formula  symmetry  functional  result
AgNa2BiBr6  R3  r2SCAN  volume of the conventional unit cell (hexagonal axes, Z = 3) 920.6 Å³
ZrHf2TiO8  P-1  MACE-MPA-0 (machine-learned potential)  cell volume 148.2 Å³; number of formula units Z 1
CsLaMoO5  P4/nmm  PBEsol  unit cell volume 297.3 Å³; number of atoms in the cell 16
ordered GaSb0.5As0.5  I-42d  r2SCAN+rVV10  volume of the conventional unit cell (16 atoms) 405.1 Å³
InSbSe3  Cm  r2SCAN+D3(BJ)  cell volume V 262.6 Å³; number of formula units Z 2
LaRuGeSi2  I4mm  r2SCAN  cell volume V 187.1 Å³; number of atoms in the cell 10
tellurantimony (Sb2Te3)  -  rev-vdW-DF2  volume of the unit cell (hexagonal axes) 490.0 Å³; number of atoms in the cell 15
Al7N2P5  I-4m2  r2SCAN  cell volume V (Z = 2) 475.2 Å³
NbNiSn  F-43m  PBEsol  unit cell volume (Z = 4) 208.9 Å³
Zr2VW  R-3m  SevenNet-l3i5 (machine-learned potential)  unit cell volume (hexagonal axes, 12 atoms) 230.3 Å³
LaTeCl  P4/nmm  HSE06  volume of the unit cell 170.5 Å³; number of atoms in the cell 6
V2AlB6  P6/mmm  r2SCAN  unit-cell volume 72.00 Å³; number of formula units Z 1